Simulation summary

Task: estimate the r2SCAN+rVV10 result for P42/mmc PtS(112) on R-3 MnTiO3(10-14).
Answer: W_sep 1.25 J/m², shortest interatomic distance across the interface 2.05 angstrom and interfacial dipole energy 0.640 eV

Task: estimate the r2SCAN+rVV10 result for Fm-3m SnTe(110) on Pm-3m SrTiO3(110).
Answer: W_sep 0.46 J/m², shortest interatomic distance across the interface 2.21 angstrom and interfacial dipole energy 0.53 eV

Q: What does r2SCAN+rVV10 give for a γ-Sr₂GeSe₄(100)/orthorhombic PtO₂(010) stack?
A: The W_sep is 1.36 J/m², the shortest interatomic distance across the interface is 1.88 angstrom and the interfacial dipole energy is -2.46 eV.

Q: What does r2SCAN+rVV10 give for an α2-Ti₃Al(0001)/trigonal Ag₂BaS₂(0001) stack (remark: this method failed a lab check: work of separation)?
A: The W_sep is 2.07 J/m².

Task: estimate the r2SCAN+rVV10 result for an orthorhombic SrGd₂O₄(001)/cubic CaO(100) stack.
Answer: W_sep 1.23 J/m², shortest interatomic distance across the interface 2.36 angstrom and interfacial dipole energy 0.85 eV

Task: estimate the r2SCAN+rVV10 result for a cubic SiGe(110)/cubic Ge(110) stack.
Answer: W_sep 2.87 J/m², shortest interatomic distance across the interface 2.40 angstrom and dipole at the interface 0.02 eV

Task: estimate the r2SCAN+rVV10 result for a rhombohedral CdCN₂(011̄2)/cubic CaO(100) stack.
Answer: W_sep 0.851 J/m², shortest interatomic distance across the interface 2.36 angstrom and interfacial dipole energy 1.23 eV

Q: What does r2SCAN+rVV10 give for a cubic CdS(110)/spinel ZnRh₂O₄(110) stack?
A: The W_sep is 2.04 J/m², the shortest interatomic distance across the interface is 2.18 angstrom and the interfacial dipole energy is -0.23 eV.